* A15 Cr, (111) facet, t_film = 5.5 Å: PBEsol+DMFT γel 4.068 mJ/(mol K²)
* Ni₂TiAl (Fm3̄m): PBEsol+DMFT γel 9.936 mJ/(mol K²) [measured: Sommerfeld coefficient 13.368 mJ/(mol K²) (Heusler)]
* IrPtCo₆Si₄ (Pm), -0.5% (001) biaxial strain: PBEsol+DMFT γel 48.41 mJ/(mol K²)
* NiAgCu2 (R3m), (11-20) surface, 3.9 Å film: PBEsol+DMFT γel 12.560 mJ/(mol K²)
* NbVAl₆ (P4/mmm): PBEsol+DMFT γel 4.448 mJ/(mol K²)
* Y₂RuNiZn (Imm2), +2% (001) biaxial strain: PBEsol+DMFT γel 10.450 mJ/(mol K²)
* Zr₃PtNiMnAl₃ (P6̄): PBEsol+DMFT γel 17.586 mJ/(mol K²)
* ZrTiTa₁₂W₂ (Fm3̄): PBEsol+DMFT γel 26.58 mJ/(mol K²)
* W₂VSnS₈ (Imm2), -2.25% (010) biaxial strain: PBEsol+DMFT γel 39.59 mJ/(mol K²)
* Ta3MoN4 (P-6m2): PBEsol+DMFT γel 9.528 mJ/(mol K²)
* Ru₂IrCo₃Ni₂ (Pmmm), +1.5% (001) biaxial strain: PBEsol+DMFT γel 91.04 mJ/(mol K²)
* L10 TiIr, -0.8% axial strain in the [110] direction: PBEsol+DMFT γel 5.630 mJ/(mol K²)